First-principles data

Q: What does RS-DDH give for SrMnF₆ (R-3m, #166) (remark: other calculations of this phase find no net moment)?
A: The total magnetic moment is 3.00 μB per formula unit.

Q: What does r²SCAN+D3 give for MgVO₂(OH)₂ (P2₁2₁2, #18)?
A: The total magnetic moment is 1.00 μB per formula unit.

Task: estimate the r²SCAN+rVV10 result for TiMn₂Ga (Fm-3m, #225) (remark: doubtful).
Answer: total magnetic moment 4.68 μB per formula unit

Task: estimate the PBEsol result for Ti₃InO₆ (R3, #146) (remark: another spin order may be lower).
Answer: total magnetic moment 2.75 μB per formula unit